DFT results

| formula | space group | theory | unit-cell volume (Z = 2) [Å³] |
|---|---|---|---|
| hexagonal AgLaO2 | P63/mmc | MACE-MPA-0 (machine-learned potential) | 132.2 |